At the GGA-PBEsol level, Heusler NbRu2Ga (space group Fm-3m, #225) shows a cell volume V (16 atoms) of 230.0 Å³ and a volume per atom of 14.37 Å³.
At the r²SCAN level, orthorhombic BaSi2 shows a unit-cell volume (24 atoms) of 707.8 Å³.
According to r²SCAN, B3 Cl1 La2 (space group P-6m2, #187) has a unit cell volume of 435.6 Å³ and a number of atoms in the cell of 24.
According to PET-OMat-S (machine-learned potential), Al9 Ni2 Pt1 (space group P4/mmm, #123) has a conventional cell volume of 172.2 Å³ and a number of atoms in the cell of 12.
According to HSE, NbW5 (space group C2/m) has a unit-cell volume of 193.1 Å³ and a number of atoms in the cell of 12.
At the GGA-PBE level, C2 Mo3 N2 Nb1 (space group P3m1, #156) shows a cell volume of 84.07 Å³ and a number of formula units Z of 1.
At the GGA-PBEsol level, Be1 Se1 (space group P42/mnm, #136) shows a conventional cell volume of 142.0 Å³ and a number of formula units Z of 4.
According to PET-OMat-S (machine-learned potential), Au2 Lu1 (space group P6/mmm, #191) has a conventional cell volume of 63.15 Å³ and a number of atoms in the cell of 3.
According to SG4, As4 Cd2 Ge1 Si1 (space group I-4, #82) has a conventional cell volume of 388.2 Å³ and a number of formula units Z of 2.
According to GGA-PBEsol, Ni6Sn2C (space group Fm-3m) has a unit cell volume (36 atoms) of 424.4 Å³.
According to r2SCAN-L, Al1 La1 Pd4 (space group Cmmm, #65) has a cell volume of 221.1 Å³ and a number of atoms in the cell of 12.
According to GGA-PBE, N1 Ta1 Ti1 (space group Cmmm, #65) has a cell volume V (Z = 4) of 156.1 Å³.